* TaTiSi2 [Amm2]: HSE06 unit cell volume (8 atoms) 118.3 Å³, volume per atom 14.79 Å³
* Ru3Rh [Pmm2]: PBEsol conventional cell volume 53.40 Å³, number of atoms in the cell 4
* Nb3TiO8 [Cmmm]: PBEsol unit cell volume 272.4 Å³, number of atoms in the cell 24
* LaCoNb$_{2}$O$_{7}$Cl [P4/mmm]: r²SCAN volume of the conventional unit cell (12 atoms) 176.6 Å³
* SnSi$_{3}$O$_{8}$ [R3m]: LDA unit cell volume (hexagonal axes, 36 atoms) 692.7 Å³, volume per atom 19.24 Å³
* lithium gadolinium hafnium oxide (LiGdHfO$_{4}$) [Pnnm]: r²SCAN volume of the conventional unit cell 352.0 Å³, number of formula units Z 4
* Ti$_{2}$Rh intermetallic [Fd$\bar{3}$m]: rSCAN volume of the unit cell (Z = 8) 362.0 Å³, volume per atom 15.08 Å³
* Pd$_{5}$Au$_{5}$Al$_{2}$ intermetallic [C2/m]: r²SCAN unit cell volume (24 atoms) 378.2 Å³
* MnCoPd$_{2}$ intermetallic [Pmmm]: PET-OMat-S (machine-learned potential) unit cell volume (4 atoms) 56.20 Å³
* PtNiTe4 [C2/m]: r²SCAN+D3(BJ) conventional cell volume 284.6 Å³, number of atoms in the cell 12
* FeBrF [P2$_{1}$/c]: r²SCAN+rVV10 unit cell volume (Z = 4) 228.4 Å³
* Ti2CuH2 [I4/mmm]: rev-vdW-DF2 cell volume V 100.0 Å³, number of formula units Z 2
* MnRh2Sn [I4/mmm]: HSE06 cell volume V 122.5 Å³, number of atoms in the cell 8
* InTeS2 [R-3m]: r²SCAN unit-cell volume (hexagonal axes, 12 atoms) 306.8 Å³, volume per atom 25.56 Å³
* tungsten triselenide (WSe$_{3}$) [P$\bar{4}$2$_{1}$m]: PET-MAD-S 1.6 (machine-learned potential) unit-cell volume (Z = 4) 619.3 Å³
* W$_{2}$Sn$_{3}$S$_{6}$Se$_{4}$ [P3m1]: rev-vdW-DF2 volume of the conventional unit cell 331.2 Å³, number of atoms in the cell 15
* LiLuGe [P63/mmc]: r²SCAN conventional cell volume 111.8 Å³, number of atoms in the cell 6
* lutetium gallium aluminum nitride (Lu$_{3}$Ga$_{2}$Al$_{2}$N$_{7}$) [R3m]: r²SCAN conventional cell volume (hexagonal axes) 452.0 Å³, number of formula units Z 3
* nickel vanadium telluride (Ni$_{2}$VTe$_{3}$) [P2$_{1}$/m]: r²SCAN cell volume 277.3 Å³, number of atoms in the cell 12
* CsRbAg$_{6}$Te$_{2}$S$_{2}$ [Cm]: HISS+SOC unit cell volume 856.6 Å³, number of formula units Z 2, volume per atom 35.69 Å³
* Co2ZnSi [Fm-3m]: r²SCAN conventional cell volume 171.9 Å³, number of formula units Z 4
* La$_{2}$Au$_{4}$ZnGaIn$_{2}$ [C222]: MACE-MPA-0 (machine-learned potential) cell volume (Z = 2) 459.4 Å³
* Li$_{9}$Sb$_{2}$As [Immm]: r²SCAN volume of the unit cell 396.0 Å³, number of formula units Z 2
* InGaTe$_{2}$I$_{2}$ [P1]: LDA cell volume 210.5 Å³, number of atoms in the cell 6
* ZrV$_{6}$Ga$_{6}$ intermetallic [Immm]: r²SCAN conventional cell volume 405.6 Å³, number of formula units Z 2
* calcium silver gallium telluride (Ca$_{2}$AgGaTe$_{4}$) [I$\bar{4}$2m]: r²SCAN+rVV10 cell volume 586.1 Å³, number of atoms in the cell 16
* 3C-carborundum: Tersoff (force field) cell volume (Z = 4) 78.38 Å³
* cesium sodium thallium fluoride (Cs$_{2}$NaTlF$_{6}$) [Fm$\bar{3}$m]: r²SCAN unit cell volume 726.4 Å³, number of atoms in the cell 40, volume per atom 18.16 Å³
* C40 titanium disilicide [P6$_{2}$22]: HISS cell volume 123.1 Å³, number of atoms in the cell 9
* magnesium cadmium telluride (MgCdTe$_{2}$) [I$\bar{4}$2d]: PBEsol cell volume V 541.1 Å³, number of formula units Z 4
* CsLiAl4Sb2Te4 [Imm2]: optB86b-vdW unit cell volume 765.6 Å³, number of formula units Z 2
* C$_{3}$H$_{9}$Br$_{2}$ISe [C2/c]: r²SCAN conventional cell volume 2028 Å³, number of formula units Z 8